Calculated properties

PBE predicts that TlF (thallium(I) fluoride) (I-43m, no. 217) has a net magnetic moment μ of 0.0 μ_B/atom. PBE predicts that CeNi2 (I4/mmm) has a D_calc of 8.39 g/cm3, a decomposition energy (negative if stable) of 24 meV atom⁻¹, an atomization energy per atom of 4.98 eV per atom and a N(EF) of 0.83 per eV per atom. HSE06@PBE predicts that Na3OCl (Pm-3m) (+1.5% biaxial strain in the (001) plane, other dimensions held) has a calculated smallest valence-to-conduction band gap at the same k-point of 3.618 eV. r2SCAN gives Ru4NdRbP4 (C2/m, no. 12) a formation enthalpy of -0.9 eV per atom. r2SCAN gives Be2YB2 (I4/mmm, no. 139) a volume per atom of 11 Å3/atom. HSE06 predicts that PtBaSe (P213, no. 198) has a calculated Eg^dir of 1.31 eV, a D_calc of 8.63 g/cm3 and a decomposition energy (negative if stable) of 300 meV atom⁻¹. r2SCAN predicts that NaKB10C2 (I4mm, no. 107) has a D_calc of 2.35 g/cm3, a decomposition energy (negative if stable) of 7 meV atom⁻¹ and an atomization energy per atom of 5.84 eV per atom. r2SCAN+rVV10 gives Mn2SCl2 (P-3m1, no. 164) a maximum magnetic moment on an individual atom of 4.36 μB, a μ0M of 0.00 T and an energy gain of the FM state over the most stable alternative spin configuration of -62 meV per magnetic atom.